1. Tl2HfSi3O9 (space group No. 176): DFT-r2SCAN electric field gradient Vzz at Tl 9.37 ×10²¹ V/m², ηQ(Tl) 0.00, electric field gradient Vzz at Hf -4.48 ×10²¹ V/m², ηQ(Hf) 0.00, absolute value of the nuclear quadrupole coupling constant of hafnium 365 MHz, frequency of the uppermost Hf NQR line 78.2 MHz
2. C16H36Cu2F12N6O4P2 (space group No. 2): r2SCAN+rVV10 electric field gradient Vzz at Cu -8.21 ×10²¹ V/m², ηQ(Cu) 0.36, absolute value of the nuclear quadrupole coupling constant of copper 43.7 MHz, frequency of the uppermost Cu NQR line 22.3 MHz, electric field gradient Vzz at P 0.22 ×10²¹ V/m², ηQ(P) 0.48
3. W2MoTe6 (space group No. 156): r2SCAN+rVV10 electric field gradient Vzz at Mo -7.00 ×10²¹ V/m², ηQ(Mo) 0.00, absolute value of the nuclear quadrupole coupling constant of molybdenum 3.73 MHz, frequency of the uppermost Mo NQR line 1.12 MHz
4. LaCoGaN (space group P4/nmm): DFT-r2SCAN electric field gradient Vzz at N -1.81 ×10²¹ V/m², ηQ(N) 0.00, absolute value of the nuclear quadrupole coupling constant of nitrogen 0.893 MHz, frequency of the uppermost N NQR line 0.670 MHz
5. NiPt6Au (space group P4/mmm): DFT-r2SCAN electric field gradient Vzz at Ni 7.89 ×10²¹ V/m², ηQ(Ni) 0.00, absolute value of the nuclear quadrupole coupling constant of nickel 30.9 MHz, frequency of the uppermost Ni NQR line 15.5 MHz
6. chalcopyrite AGSe: r2SCAN+rVV10 electric field gradient Vzz at Se -18.3 ×10²¹ V/m², ηQ(Se) 0.79
7. CaLaGe2 (space group Amm2): DFT-r2SCAN electric field gradient Vzz at Ca 0.52 ×10²¹ V/m², ηQ(Ca) 0.07, absolute value of the nuclear quadrupole coupling constant of calcium 0.509 MHz, frequency of the uppermost Ca NQR line 0.109 MHz, electric field gradient Vzz at La -4.96 ×10²¹ V/m², ηQ(La) 0.35
8. Ag3O2(CO3)2 (space group P21/c): DFT-r2SCAN electric field gradient Vzz at C 2.63 ×10²¹ V/m², ηQ(C) 0.17
9. C15H14BrNO4 (space group No. 1): r2SCAN+rVV10 electric field gradient Vzz at N -9.86 ×10²¹ V/m², ηQ(N) 0.05, absolute value of the nuclear quadrupole coupling constant of nitrogen 4.87 MHz, frequency of the uppermost N NQR line 3.72 MHz, electric field gradient Vzz at Br 72.3 ×10²¹ V/m², ηQ(Br) 0.04
10. VNi2Rh (space group No. 59): DFT-r2SCAN electric field gradient Vzz at V 1.61 ×10²¹ V/m², ηQ(V) 0.56, absolute value of the nuclear quadrupole coupling constant of vanadium 2.03 MHz, frequency of the uppermost V NQR line 0.420 MHz, electric field gradient Vzz at Ni -0.36 ×10²¹ V/m², ηQ(Ni) 0.34
11. RbRa2IO6 (space group No. 148): DFT-r2SCAN electric field gradient Vzz at Rb 3.46 ×10²¹ V/m², ηQ(Rb) 0.00, absolute value of the nuclear quadrupole coupling constant of rubidium 11.2 MHz, frequency of the uppermost Rb NQR line 5.58 MHz, electric field gradient Vzz at Ra 8.28 ×10²¹ V/m², ηQ(Ra) 0.00
12. Sc4SbS2 (space group No. 63): DFT-r2SCAN electric field gradient Vzz at Sb -11.5 ×10²¹ V/m², ηQ(Sb) 0.76, absolute value of the nuclear quadrupole coupling constant of antimony 151 MHz, frequency of the uppermost Sb NQR line 41.5 MHz, electric field gradient Vzz at S -1.67 ×10²¹ V/m², ηQ(S) 0.95
13. Ba2SrPt (space group No. 65): r2SCAN+rVV10 electric field gradient Vzz at Ba 4.58 ×10²¹ V/m², ηQ(Ba) 0.46, absolute value of the nuclear quadrupole coupling constant of barium 26.1 MHz, frequency of the uppermost Ba NQR line 13.5 MHz, electric field gradient Vzz at Sr -7.48 ×10²¹ V/m², ηQ(Sr) 0.08
14. Zr6InGa (space group P4/mmm): DFT-r2SCAN electric field gradient Vzz at In 0.59 ×10²¹ V/m², ηQ(In) 0.00, absolute value of the nuclear quadrupole coupling constant of indium 10.9 MHz, frequency of the uppermost In NQR line 1.82 MHz, electric field gradient Vzz at Ga -0.48 ×10²¹ V/m², ηQ(Ga) 0.00
15. Au2ZnGa8 (space group C2/m): DFT-r2SCAN electric field gradient Vzz at Zn -4.06 ×10²¹ V/m², ηQ(Zn) 0.45, absolute value of the nuclear quadrupole coupling constant of zinc 12.0 MHz, frequency of the uppermost Zn NQR line 3.47 MHz
16. Gd(OH)2Cl (space group No. 11): DFT-r2SCAN electric field gradient Vzz at Gd 15.6 ×10²¹ V/m², ηQ(Gd) 0.06, absolute value of the nuclear quadrupole coupling constant of gadolinium 480 MHz, frequency of the uppermost Gd NQR line 240 MHz, electric field gradient Vzz at Cl -3.48 ×10²¹ V/m², ηQ(Cl) 0.78
17. La6BiAs4 (space group No. 63): r2SCAN+rVV10 electric field gradient Vzz at Bi -20.2 ×10²¹ V/m², ηQ(Bi) 0.76, absolute value of the nuclear quadrupole coupling constant of bismuth 206 MHz, frequency of the uppermost Bi NQR line 32.6 MHz
18. Hf2ZrNbN (space group No. 123): DFT-r2SCAN electric field gradient Vzz at Hf -27.9 ×10²¹ V/m², ηQ(Hf) 0.00, absolute value of the nuclear quadrupole coupling constant of hafnium 2274 MHz, frequency of the uppermost Hf NQR line 487 MHz, electric field gradient Vzz at Zr -10.3 ×10²¹ V/m², ηQ(Zr) 0.00
19. NaAlCr2O8 (space group No. 12): DFT-r2SCAN electric field gradient Vzz at Na -0.86 ×10²¹ V/m², ηQ(Na) 0.68, absolute value of the nuclear quadrupole coupling constant of sodium 2.16 MHz, frequency of the uppermost Na NQR line 1.16 MHz, electric field gradient Vzz at Al 0.185 ×10²¹ V/m², ηQ(Al) 0.61
20. Y3Mg3CuAgAu (space group No. 174): DFT-r2SCAN electric field gradient Vzz at Y 3.18 ×10²¹ V/m², ηQ(Y) 0.36, electric field gradient Vzz at Mg -0.30 ×10²¹ V/m², ηQ(Mg) 0.05, absolute value of the nuclear quadrupole coupling constant of magnesium 1.46 MHz, frequency of the uppermost Mg NQR line 0.438 MHz
21. sodium scandium diphosphate (space group No. 14): DFT-r2SCAN electric field gradient Vzz at Na -0.32 ×10²¹ V/m², ηQ(Na) 0.34, absolute value of the nuclear quadrupole coupling constant of sodium 0.799 MHz, frequency of the uppermost Na NQR line 0.407 MHz, electric field gradient Vzz at Sc -1.02 ×10²¹ V/m², ηQ(Sc) 0.38
22. Ag4CdSi2S7 (space group No. 9): DFT-r2SCAN electric field gradient Vzz at Cd 8.09 ×10²¹ V/m², ηQ(Cd) 0.21
23. SrRh2Ga5 (space group No. 71): DFT-r2SCAN electric field gradient Vzz at Sr 5.48 ×10²¹ V/m², ηQ(Sr) 0.10, absolute value of the nuclear quadrupole coupling constant of strontium 40.4 MHz, frequency of the uppermost Sr NQR line 6.73 MHz, electric field gradient Vzz at Rh -3.64 ×10²¹ V/m², ηQ(Rh) 0.08
24. FrCuGaF6 (space group No. 74): DFT-r2SCAN electric field gradient Vzz at Fr 8.75 ×10²¹ V/m², ηQ(Fr) 0.18, electric field gradient Vzz at Cu 28.0 ×10²¹ V/m², ηQ(Cu) 0.00, absolute value of the nuclear quadrupole coupling constant of copper 149 MHz, frequency of the uppermost Cu NQR line 74.5 MHz
25. RbSbClF3 (space group No. 2): DFT-r2SCAN electric field gradient Vzz at Rb -2.14 ×10²¹ V/m², ηQ(Rb) 0.07, absolute value of the nuclear quadrupole coupling constant of rubidium 6.91 MHz, frequency of the uppermost Rb NQR line 3.46 MHz, electric field gradient Vzz at Sb -31.8 ×10²¹ V/m², ηQ(Sb) 0.25
26. Ba4LaNb3O12 (space group No. 42): DFT-r2SCAN electric field gradient Vzz at La 1.57 ×10²¹ V/m², ηQ(La) 0.51, absolute value of the nuclear quadrupole coupling constant of lanthanum 7.83 MHz, frequency of the uppermost La NQR line 1.63 MHz
27. La2AlSi3 (space group Imm2): DFT-r2SCAN electric field gradient Vzz at Al 0.67 ×10²¹ V/m², ηQ(Al) 0.50, absolute value of the nuclear quadrupole coupling constant of aluminum 2.37 MHz, frequency of the uppermost Al NQR line 0.680 MHz
28. Cs2UI5Cl (space group No. 107): r2SCAN+U electric field gradient Vzz at Cs 1.24 ×10²¹ V/m², ηQ(Cs) 0.06, absolute value of the nuclear quadrupole coupling constant of cesium 0.103 MHz, frequency of the uppermost Cs NQR line 0.022 MHz, electric field gradient Vzz at Cl 2.29 ×10²¹ V/m², ηQ(Cl) 0.27
29. Nd3GaO6 (space group No. 36): DFT-r2SCAN electric field gradient Vzz at Ga -3.99 ×10²¹ V/m², ηQ(Ga) 0.34, absolute value of the nuclear quadrupole coupling constant of gallium 16.5 MHz, frequency of the uppermost Ga NQR line 8.41 MHz
30. niobium gallium carbide MAX phase (space group No. 194): DFT-r2SCAN electric field gradient Vzz at Nb 3.17 ×10²¹ V/m², ηQ(Nb) 0.00, absolute value of the nuclear quadrupole coupling constant of niobium 24.5 MHz, frequency of the uppermost Nb NQR line 4.09 MHz, electric field gradient Vzz at Ga -13.6 ×10²¹ V/m², ηQ(Ga) 0.00
31. CsLiAmO3 (space group Cmcm): DFT-r2SCAN electric field gradient Vzz at Cs 10.5 ×10²¹ V/m², ηQ(Cs) 0.36, absolute value of the nuclear quadrupole coupling constant of cesium 0.871 MHz, frequency of the uppermost Cs NQR line 0.184 MHz, electric field gradient Vzz at Li 0.15 ×10²¹ V/m², ηQ(Li) 0.63
32. Nb5Ge3B (space group P63/mcm): DFT-r2SCAN electric field gradient Vzz at Ge 9.10 ×10²¹ V/m², ηQ(Ge) 0.88, absolute value of the nuclear quadrupole coupling constant of germanium 43.1 MHz, frequency of the uppermost Ge NQR line 6.71 MHz, electric field gradient Vzz at B 0.62 ×10²¹ V/m², ηQ(B) 0.00